Computed values

With r²SCAN+rVV10, we obtain for monolayer MoSSe (Se side down) on VSe2 an unrelaxed separation energy per unit area of 0.320 J/m², a vertical separation dz at the interface of 3.40 Å, a work function Φ of the contact of 5.22 eV and a sheet-induced vacuum level shift of 0.586 eV.

With r²SCAN+rVV10, we obtain for TaC(100)/single-layer InSe an unrelaxed separation energy per unit area of 0.550 J/m², a vertical separation dz at the interface of 3.07 Å, a work function Φ of the contact of 3.60 eV and a sheet-induced vacuum level shift of 0.541 eV.

With r²SCAN+rVV10, we obtain for monolayer ZrSe2 on Sn(101) an unrelaxed separation energy per unit area of 0.467 J/m², a vertical separation dz at the interface of 3.006 Å, a work function Φ of the contact of 4.161 eV and a sheet-induced vacuum level shift of 0.950 eV.

Calculations on Ti(10-11)/single-layer PtTe₂ with r²SCAN+rVV10 (remark: the sheet didn't stay whole) yield an unrelaxed separation energy per unit area of 2.723 J/m², a vertical separation dz at the interface of 2.028 Å, a work function Φ of the contact of 4.080 eV and a sheet-induced vacuum level shift of 0.565 eV.